- Nb5Rh6Ga in Immm: r2SCAN (remark: metallic, and in good metals electrons carry most of the heat) bulk-to-shear modulus ratio 2.60, speed of longitudinal sound waves 5.83 km/s, speed of sound (transverse waves) 2.94 km/s, average speed of sound 3.29 km/s, Debye temp. 394 K, minimum phonon thermal conductivity 1.1 W/mK
- Sc2TaC3 in C2/m: r2SCAN plasma frequency 4.75 eV, vF,rms 5.10 ×10⁵ m/s, bulk resistivity × electron mean free path 11.8 ×10⁻¹⁶ Ω m², ħω_p,min 4.45 eV, plasma frequency along the direction where it is highest 4.97 eV, resistivity scaling figure of merit ρλ for the best axis 10.6 ×10⁻¹⁶ Ω m²
- V2SiO4(130) surface in Imma: r2SCAN (remark: may be polar) surface energy 1.55 J/m^2
- rubidium silver bismuth chloride (Rb2AgBiCl6) in I4/m: r2SCAN mean atomic volume 30.2 Å³/atom
- In6TeO12 in R-3, N_{O} defect, 18f site at (0.03, 0.18, 0.88), most favorable growth conditions for the defect: r2SCAN with HSE06 band edges formation energy at the VBM for charge state +1 2.83 eV, formation energy at the VBM for charge state 0 4.07 eV, formation energy at the VBM for charge state -1 6.15 eV
- C12H13ClN2O4 in P21: r2SCAN+rVV10 distance to the convex hull 198 meV atom⁻¹, cohesive energy of the solid 4.90 eV per atom, volumetric mass density 1.53 g/cm3
- Sc4Rh2Pd(0001) surface in R-3m, Sc termination above Rh: r2SCAN mean in-plane tensile surface stress 2.0 N/m
- silver thioaluminate (AgAlS2) in Pna21: r2SCAN (remark: without LO-TO splitting) highest optical phonon frequency at Γ 462 cm⁻¹